DFT results

[revPBE] Sn2SeS (space group P4/mmm): volume of the conventional unit cell = 110.6 Å³, number of formula units Z = 1, volume per atom = 27.64 Å³
[HSE] Ca2ZnN2 (space group I4/mmm): volume of the conventional unit cell = 160.7 Å³, number of formula units Z = 2
[r²SCAN] NbMo3N4 (space group C2/m): volume of the conventional unit cell (16 atoms) = 163.4 Å³
[MACE-MPA-0 (machine-learned potential)] MnOs4Co2Pd (space group I4/mmm): volume of the conventional unit cell = 216.0 Å³, number of formula units Z = 2
[PET-MAD-S 1.6 (machine-learned potential)] Ta2NbW2Mo2 (space group Amm2): volume of the conventional unit cell (28 atoms) = 468.0 Å³
[GGA-PBEsol] Fe2Ni (space group I4/mmm): volume of the conventional unit cell = 65.24 Å³, number of formula units Z = 2, volume per atom = 10.87 Å³
[HSE] calcium orthostannate (space group P4_122): volume of the conventional unit cell = 407.1 Å³, number of formula units Z = 4
[PET-OMat-S+D3(BJ) (machine-learned potential)] InGaSb2 (space group P3m1): volume of the conventional unit cell (4 atoms) = 127.8 Å³
[r²SCAN] indium antimonate (space group Cmmm): volume of the conventional unit cell = 147.7 Å³, number of formula units Z = 2, volume per atom = 12.31 Å³
[GGA-PBEsol] L12 ScAl3 (space group Pm-3m): volume of the conventional unit cell (Z = 1) = 67.31 Å³
[GGA-PBEsol] Al3GaP2As2 (space group Pm): volume of the conventional unit cell = 172.6 Å³, number of atoms in the cell = 8, volume per atom = 21.57 Å³
[MACE-MPA-0 (machine-learned potential)] lithium gallate (space group I4_1/amd): volume of the conventional unit cell = 143.7 Å³, number of formula units Z = 4
[PET-MAD-S 1.6 (machine-learned potential)] Au4Cu2Zn3 (space group C2/m): volume of the conventional unit cell (18 atoms) = 271.6 Å³
[SevenNet-l3i5 (machine-learned potential)] Hf2TiSiO8 (space group I-4m2): volume of the conventional unit cell (24 atoms) = 279.3 Å³
[LDA] ruthenium: volume of the conventional unit cell = 26.17 Å³, number of atoms in the cell = 2
[PET-OMat-S (machine-learned potential)] Zr8Fe2InGa5 (space group I4/mmm) (remark: doubtful: it relaxed to a cell whose proportions differ from the given one's by over 8%): volume of the conventional unit cell = 602.3 Å³, number of formula units Z = 2
[r²SCAN] BeHg3S4 (space group P-43m): volume of the conventional unit cell = 180.8 Å³, number of formula units Z = 1
[LDA] Hf3Co3GeSi2 (space group P-6): volume of the conventional unit cell = 125.2 Å³, number of atoms in the cell = 9
[r²SCAN] MoFe (space group R-3m): volume of the conventional unit cell (hexagonal axes) = 1051 Å³, number of atoms in the cell = 78
[GAM] Ga5AlP2As4 (space group R3): volume of the conventional unit cell (hexagonal axes, Z = 3) = 836.9 Å³, volume per atom = 23.25 Å³
[non-SCC DFTB (tight binding)] Si2C3 (space group R3m) (remark: doubtful: it relaxed to a cell whose proportions differ from the given one's by over 8%): volume of the conventional unit cell (hexagonal axes) = 321.6 Å³, number of atoms in the cell = 30
[GFN1-xTB (tight binding)] TiWSSe3 (space group P3m1) (remark: doubtful: it relaxed to a cell whose proportions differ from the given one's by over 8%): volume of the conventional unit cell (6 atoms) = 109.7 Å³
[PET-OMat-S (machine-learned potential)] Pb4HgS4Se (space group Cm): volume of the conventional unit cell = 573.2 Å³, number of atoms in the cell = 20
[r²SCAN+rVV10] BaGeP2 (space group C2/c): volume of the conventional unit cell = 1644 Å³, number of formula units Z = 16, volume per atom = 25.69 Å³